DFT results

Compound, Space group, Functional, Result
ordered PbS₀.₅Se₀.₅, "P4/nmm, tetragonal", LDA, cell volume (8 atoms) 208.9 Å³
AgAlSiO₄, "I4̄, tetragonal", r²SCAN+rVV10, volume of the conventional unit cell (14 atoms) 184.9 Å³